Calculated properties

r²SCAN + spin-orbit coupling predicts that CuGaOS (P21/c) (remark: The undoped crystal's own electrons and holes change the coefficient by 10 μV/K or more up to 10¹⁹ per cm³ at 600 K and up to 10²⁰ at 900 K, and the second set's often at heavier doping and lower temperature too. Those values, of which some even have their sign reversed, hang on the gap, and on giving electrons and holes the same relaxation time. r2SCAN usually makes a gap too narrow. HSE06 gives these bands a gap of 1.33 eV) has a S (undoped, highest-σ direction, 300 K) of -530 μV K⁻¹, a S (undoped, highest-σ direction, 600 K) of -249 μV K⁻¹, a S (undoped, highest-σ direction, 900 K) of -264 μV K⁻¹, a 600 K undoped thermopower along the axis of second-highest σ of -370 μV K⁻¹ and a 900 K undoped thermopower along the axis of second-highest σ of -163 μV K⁻¹. HSE06 + spin-orbit coupling gives YAsTe (Pnma) an undoped thermopower at 300 K with ∇T along b of -20 μV K⁻¹, an undoped thermopower at 600 K with ∇T along b of -49 μV K⁻¹ and an undoped thermopower at 900 K with ∇T along b of -72 μV K⁻¹. r²SCAN + spin-orbit coupling predicts that rhombohedral arsenic selenide (As₂Se₃) (R3̄m, #166) (remark: The undoped crystal's own electrons and holes change the coefficient by 10 μV/K or more up to 10¹⁸ per cm³ at 600 K and up to 10¹⁹ at 900 K, and the second set's often at heavier doping and lower temperature too. Those values, of which some even have their sign reversed, hang on the gap, and on giving electrons and holes the same relaxation time. r2SCAN usually makes a gap too narrow. HSE06 gives these bands a gap of 0.74 eV) has a Seebeck coefficient S of the undoped material at 300 K of -244 μV K⁻¹, a Seebeck coefficient S of the undoped material at 600 K of -116 μV K⁻¹ and a Seebeck coefficient S of the undoped material at 900 K of -81 μV K⁻¹. r²SCAN + spin-orbit coupling gives tetragonal barium tritelluride (BaTe₃) (P4̄2₁m, #113) (remark: The undoped crystal's own electrons and holes change the coefficient by 10 μV/K or more up to 10¹⁹ per cm³ at 900 K, and the second set's often at heavier doping and lower temperature too. Those values hang on the gap, and on giving electrons and holes the same relaxation time. r2SCAN usually makes a gap too narrow. HSE06 gives these bands a gap of 1.38 eV) a Seebeck coefficient along a at zero doping and T = 600 K of -308 μV K⁻¹, a Seebeck coefficient along a at zero doping and T = 900 K of -175 μV K⁻¹, a Seebeck coefficient along c at zero doping and T = 600 K of -302 μV K⁻¹ and a Seebeck coefficient along c at zero doping and T = 900 K of -320 μV K⁻¹. r²SCAN + spin-orbit coupling predicts that CrB-type strontium monogermanide (remark: The undoped crystal's own electrons and holes change the coefficient by 10 μV/K or more up to 10²¹ per cm³ at 300 K, up to 10²¹ at 600 K and up to 10²¹ at 900 K, and the second set's often at heavier doping and lower temperature too. Those values, of which some even have their sign reversed, hang on the overlap, and on giving electrons and holes the same relaxation time. r2SCAN can close a real gap) has a Seebeck coefficient along a at zero doping and T = 300 K of 5 μV K⁻¹, a Seebeck coefficient along a at zero doping and T = 600 K of 12 μV K⁻¹, a Seebeck coefficient along a at zero doping and T = 900 K of 19 μV K⁻¹, an undoped thermopower at 300 K with ∇T along b of -26 μV K⁻¹, an undoped thermopower at 600 K with ∇T along b of -53 μV K⁻¹ and an undoped thermopower at 900 K with ∇T along b of -78 μV K⁻¹. HSE06 + spin-orbit coupling gives orthorhombic BaSr₂As₄ (Fdd2, #43) a Seebeck coefficient S of the undoped material at 600 K of -536 μV K⁻¹ and a Seebeck coefficient S of the undoped material at 900 K of -399 μV K⁻¹. r²SCAN + spin-orbit coupling predicts that MgHfN2 (R-3m) has a Seebeck coefficient along a at zero doping and T = 900 K of -476 μV K⁻¹ and a Seebeck coefficient along c at zero doping and T = 900 K of -382 μV K⁻¹. r²SCAN + spin-orbit coupling predicts that triclinic GaSe₂ (P1̄, #2) (remark: The undoped crystal's own electrons and holes change the coefficient by 10 μV/K or more up to 10¹⁸ per cm³ at 600 K and up to 10¹⁹ at 900 K, and the second set's often at heavier doping and lower temperature too. Those values, of which some even have their sign reversed, hang on the gap, and on giving electrons and holes the same relaxation time. r2SCAN usually makes a gap too narrow. HSE06 gives these bands a gap of 1.34 eV) has a S (undoped, highest-σ direction, 600 K) of -508 μV K⁻¹, a S (undoped, highest-σ direction, 900 K) of -372 μV K⁻¹, a 600 K undoped thermopower along the axis of second-highest σ of -530 μV K⁻¹, a 900 K undoped thermopower along the axis of second-highest σ of -365 μV K⁻¹, an intrinsic thermopower along the third most conductive direction at 600 K of -270 μV K⁻¹ and an intrinsic thermopower along the third most conductive direction at 900 K of -256 μV K⁻¹. HSE06 + spin-orbit coupling predicts that rhombohedral ordered Hg₀.₅Cd₀.₅Te (R3m, #160) has a Seebeck coefficient S of the undoped material at 300 K of -438 μV K⁻¹, a Seebeck coefficient S of the undoped material at 600 K of -214 μV K⁻¹ and a Seebeck coefficient S of the undoped material at 900 K of -146 μV K⁻¹. r²SCAN + spin-orbit coupling gives Li2NbO3 (C2/m) (remark: The undoped crystal's own electrons and holes change the coefficient by 10 μV/K or more up to 10¹⁸ per cm³ at 600 K and up to 10¹⁹ at 900 K, and the second set's often at heavier doping and lower temperature too. Those values hang on the gap, and on giving electrons and holes the same relaxation time. r2SCAN usually makes a gap too narrow. HSE06 gives these bands a gap of 1.64 eV) a S (undoped, highest-σ direction, 600 K) of -48 μV K⁻¹, a S (undoped, highest-σ direction, 900 K) of -58 μV K⁻¹, a 600 K undoped thermopower along the axis of second-highest σ of 444 μV K⁻¹, a 900 K undoped thermopower along the axis of second-highest σ of 373 μV K⁻¹, an intrinsic thermopower along the third most conductive direction at 600 K of -526 μV K⁻¹ and an intrinsic thermopower along the third most conductive direction at 900 K of -360 μV K⁻¹. r²SCAN + spin-orbit coupling predicts that trigonal Li₃LaBi₂ (P3̄m1, #164) (remark: The undoped crystal's own electrons and holes change the coefficient by 10 μV/K or more up to 10¹⁹ per cm³ at 300 K, up to 10²⁰ at 600 K and up to 10²⁰ at 900 K, and the second set's often at heavier doping and lower temperature too. Those values, of which some even have their sign reversed, hang on the overlap, and on giving electrons and holes the same relaxation time. r2SCAN can close a real gap. HSE06 gives these bands no gap) has a Seebeck coefficient S of the undoped material at 300 K of -31 μV K⁻¹, a Seebeck coefficient S of the undoped material at 600 K of -16 μV K⁻¹ and a Seebeck coefficient S of the undoped material at 900 K of -6 μV K⁻¹. r²SCAN + spin-orbit coupling predicts that tetragonal aluminum antimonide (AlSb) (P4₂/mnm, #136) (remark: The undoped crystal's own electrons and holes change the coefficient by 10 μV/K or more up to 10¹⁸ per cm³ at 900 K, and the second set's often at heavier doping and lower temperature too. Those values hang on the gap, and on giving electrons and holes the same relaxation time. r2SCAN usually makes a gap too narrow. HSE06 gives these bands a gap of 1.12 eV) has a Seebeck coefficient S of the undoped material at 600 K of -324 μV K⁻¹ and a Seebeck coefficient S of the undoped material at 900 K of -238 μV K⁻¹. HSE06 + spin-orbit coupling gives hexagonal YAl₃C₃ (P6₃/mmc, #194) a Seebeck coefficient S of the undoped material at 600 K of -100 μV K⁻¹ and a Seebeck coefficient S of the undoped material at 900 K of -114 μV K⁻¹. HSE06 + spin-orbit coupling predicts that AgSnSeF (P4/nmm) has a Seebeck coefficient S of the undoped material at 900 K of -152 μV K⁻¹. r²SCAN + spin-orbit coupling predicts that orthorhombic HfPtGe (Pnma, #62) (remark: The undoped crystal's own electrons and holes change the coefficient by 10 μV/K or more up to 10²⁰ per cm³ at 300 K, up to 10²¹ at 600 K and up to 10²¹ at 900 K, and the second set's often at heavier doping and lower temperature too. Those values, of which some even have their sign reversed, hang on the overlap, and on giving electrons and holes the same relaxation time. HSE06 gives these bands no gap) has a Seebeck coefficient along a at zero doping and T = 300 K of 24 μV K⁻¹, a Seebeck coefficient along a at zero doping and T = 600 K of 50 μV K⁻¹, a Seebeck coefficient along a at zero doping and T = 900 K of 46 μV K⁻¹, an undoped thermopower at 300 K with ∇T along b of -40 μV K⁻¹, an undoped thermopower at 600 K with ∇T along b of -48 μV K⁻¹ and an undoped thermopower at 900 K with ∇T along b of -47 μV K⁻¹. r²SCAN + spin-orbit coupling gives Sb2Se3 (R-3c) (remark: The undoped crystal's own electrons and holes change the coefficient by 10 μV/K or more up to 10¹⁸ per cm³ at 300 K, up to 10¹⁹ at 600 K and up to 10²⁰ at 900 K, and the second set's often at heavier doping and lower temperature too. Those values, of which some even have their sign reversed, hang on the gap, and on giving electrons and holes the same relaxation time. r2SCAN usually makes a gap too narrow. HSE06 gives these bands a gap of 0.30 eV) a Seebeck coefficient S of the undoped material at 300 K of -45 μV K⁻¹, a Seebeck coefficient S of the undoped material at 600 K of -39 μV K⁻¹ and a Seebeck coefficient S of the undoped material at 900 K of -35 μV K⁻¹. HSE06 + spin-orbit coupling predicts that orthorhombic SiP2 (Pbam) has a Seebeck coefficient S of the undoped material at 900 K of -588 μV K⁻¹. HSE06 + spin-orbit coupling predicts that PtGe2Te2Se2 (C2/m) has a S (undoped, highest-σ direction, 300 K) of -390 μV K⁻¹, a S (undoped, highest-σ direction, 600 K) of -180 μV K⁻¹, a S (undoped, highest-σ direction, 900 K) of -107 μV K⁻¹, a 300 K undoped thermopower along the axis of second-highest σ of -392 μV K⁻¹, a 600 K undoped thermopower along the axis of second-highest σ of -127 μV K⁻¹ and a 900 K undoped thermopower along the axis of second-highest σ of -43 μV K⁻¹. HSE06 + spin-orbit coupling predicts that orthorhombic BaYAgTe₃ (Cmcm, #63) has a Seebeck coefficient along a at zero doping and T = 600 K of -79 μV K⁻¹, a Seebeck coefficient along a at zero doping and T = 900 K of -129 μV K⁻¹, an undoped thermopower at 900 K with ∇T along b of 17 μV K⁻¹, a Seebeck coefficient along c at zero doping and T = 600 K of 460 μV K⁻¹ and a Seebeck coefficient along c at zero doping and T = 900 K of 337 μV K⁻¹. r²SCAN + spin-orbit coupling gives monoclinic BiInO₄ (P2/c, #13) (remark: The undoped crystal's own electrons and holes change the coefficient by 10 μV/K or more up to 10¹⁹ per cm³ at 300 K, up to 10²⁰ at 600 K and up to 10²¹ at 900 K, and the second set's often at heavier doping and lower temperature too. Those values, of which some even have their sign reversed, hang on the gap, and on giving electrons and holes the same relaxation time. r2SCAN usually makes a gap too narrow. HSE06 gives these bands a gap of 1.16 eV) a S (undoped, highest-σ direction, 300 K) of -305 μV K⁻¹, a S (undoped, highest-σ direction, 600 K) of -166 μV K⁻¹, a S (undoped, highest-σ direction, 900 K) of -138 μV K⁻¹, a 300 K undoped thermopower along the axis of second-highest σ of -356 μV K⁻¹, a 600 K undoped thermopower along the axis of second-highest σ of -178 μV K⁻¹ and a 900 K undoped thermopower along the axis of second-highest σ of -138 μV K⁻¹. r²SCAN + spin-orbit coupling predicts that monoclinic Bi₃AsTe₃ (P2₁/m, #11) (remark: The undoped crystal's own electrons and holes change the coefficient by 10 μV/K or more up to 10²⁰ per cm³ at 300 K, up to 10²¹ at 600 K and up to 10²¹ at 900 K, and the second set's often at heavier doping and lower temperature too. Those values, of which some even have their sign reversed, hang on the overlap, and on giving electrons and holes the same relaxation time. r2SCAN can close a real gap. HSE06 gives these bands no gap) has a Seebeck coefficient S of the undoped material at 300 K of -65 μV K⁻¹, a Seebeck coefficient S of the undoped material at 600 K of -96 μV K⁻¹ and a Seebeck coefficient S of the undoped material at 900 K of -106 μV K⁻¹. HSE06 + spin-orbit coupling predicts that CaBiCuS3 (P21/m) has a Seebeck coefficient S of the undoped material at 600 K of -271 μV K⁻¹ and a Seebeck coefficient S of the undoped material at 900 K of -149 μV K⁻¹. HSE06 + spin-orbit coupling gives AuSbO3 (C2/m) a Seebeck coefficient S of the undoped material at 300 K of -294 μV K⁻¹, a Seebeck coefficient S of the undoped material at 600 K of -164 μV K⁻¹ and a Seebeck coefficient S of the undoped material at 900 K of -124 μV K⁻¹. r²SCAN + spin-orbit coupling gives anti-NiAs-type niobium nitride (remark: The undoped crystal's own electrons and holes change the coefficient by 10 μV/K or more up to 10²¹ per cm³ at 300 K, up to 10²¹ at 600 K and up to 10²¹ at 900 K, and the second set's often at heavier doping and lower temperature too. Those values hang on the overlap, and on giving electrons and holes the same relaxation time. r2SCAN can close a real gap. HSE06 gives these bands no gap) a Seebeck coefficient along a at zero doping and T = 300 K of 3 μV K⁻¹, a Seebeck coefficient along a at zero doping and T = 600 K of 5 μV K⁻¹, a Seebeck coefficient along a at zero doping and T = 900 K of 7 μV K⁻¹, a Seebeck coefficient along c at zero doping and T = 300 K of 11 μV K⁻¹, a Seebeck coefficient along c at zero doping and T = 600 K of 22 μV K⁻¹ and a Seebeck coefficient along c at zero doping and T = 900 K of 33 μV K⁻¹. HSE06 + spin-orbit coupling gives tetragonal AgCuZnSnSe₄ (I4̄, #82) a Seebeck coefficient S of the undoped material at 600 K of -449 μV K⁻¹ and a Seebeck coefficient S of the undoped material at 900 K of -286 μV K⁻¹. r²SCAN + spin-orbit coupling gives trigonal CaZn₇O₈ (P3m1, #156) a Seebeck coefficient along a at zero doping and T = 900 K of -724 μV K⁻¹ and a Seebeck coefficient along c at zero doping and T = 900 K of -730 μV K⁻¹. r²SCAN + spin-orbit coupling gives Nb2Rh2GaSb (I-42d) (remark: The undoped crystal's own electrons and holes change the coefficient by 10 μV/K or more up to 10¹⁸ per cm³ at 600 K and up to 10¹⁹ at 900 K, and the second set's often at heavier doping and lower temperature too. Those values, of which some even have their sign reversed, hang on the gap, and on giving electrons and holes the same relaxation time. HSE06 gives these bands a gap of 0.91 eV) a Seebeck coefficient along a at zero doping and T = 300 K of -218 μV K⁻¹, a Seebeck coefficient along a at zero doping and T = 600 K of -126 μV K⁻¹, a Seebeck coefficient along a at zero doping and T = 900 K of -136 μV K⁻¹, a Seebeck coefficient along c at zero doping and T = 300 K of -494 μV K⁻¹, a Seebeck coefficient along c at zero doping and T = 600 K of -327 μV K⁻¹ and a Seebeck coefficient along c at zero doping and T = 900 K of -235 μV K⁻¹. HSE06 + spin-orbit coupling predicts that monoclinic BiTeSe₃ (P2₁/m, #11) has a S (undoped, highest-σ direction, 300 K) of 2 μV K⁻¹, a S (undoped, highest-σ direction, 600 K) of 3 μV K⁻¹, a S (undoped, highest-σ direction, 900 K) of 1 μV K⁻¹, a 300 K undoped thermopower along the axis of second-highest σ of -7 μV K⁻¹, a 600 K undoped thermopower along the axis of second-highest σ of -9 μV K⁻¹ and a 900 K undoped thermopower along the axis of second-highest σ of -9 μV K⁻¹. r²SCAN + spin-orbit coupling gives orthorhombic Ca₃SiO (Imma, #74) (remark: The undoped crystal's own electrons and holes change the coefficient by 10 μV/K or more up to 10¹⁸ per cm³ at 600 K and up to 10¹⁹ at 900 K, and the second set's often at heavier doping and lower temperature too. Those values hang on the gap, and on giving electrons and holes the same relaxation time. r2SCAN usually makes a gap too narrow. HSE06 gives these bands a gap of 0.58 eV) a Seebeck coefficient along c at zero doping and T = 300 K of -71 μV K⁻¹, a Seebeck coefficient along c at zero doping and T = 600 K of 22 μV K⁻¹ and a Seebeck coefficient along c at zero doping and T = 900 K of 41 μV K⁻¹. r²SCAN + spin-orbit coupling gives hexagonal TbAuGe (P6₃mc, #186) (remark: The undoped crystal's own electrons and holes change the coefficient by 10 μV/K or more up to 10²⁰ per cm³ at 300 K, up to 10²⁰ at 600 K and up to 10²⁰ at 900 K, and the second set's often at heavier doping and lower temperature too. Those values, of which some even have their sign reversed, hang on the overlap, and on giving electrons and holes the same relaxation time. r2SCAN can close a real gap. In the DFT code and without spin-orbit coupling, HSE06 gives these bands no gap) a Seebeck coefficient S of the undoped material at 300 K of -32 μV K⁻¹, a Seebeck coefficient S of the undoped material at 600 K of -24 μV K⁻¹ and a Seebeck coefficient S of the undoped material at 900 K of -13 μV K⁻¹. HSE06 + spin-orbit coupling gives L12 yttrium trialuminide (Pm3̄m, #221) a Seebeck coefficient S of the undoped material at 300 K of 1 μV K⁻¹, a Seebeck coefficient S of the undoped material at 600 K of 1 μV K⁻¹ and a Seebeck coefficient S of the undoped material at 900 K of 0 μV K⁻¹. HSE06 + spin-orbit coupling gives BaZnGe (P63/mmc) a Seebeck coefficient along a at zero doping and T = 300 K of 2 μV K⁻¹, a Seebeck coefficient along a at zero doping and T = 900 K of 10 μV K⁻¹, a Seebeck coefficient along c at zero doping and T = 300 K of -28 μV K⁻¹, a Seebeck coefficient along c at zero doping and T = 600 K of -53 μV K⁻¹ and a Seebeck coefficient along c at zero doping and T = 900 K of -72 μV K⁻¹.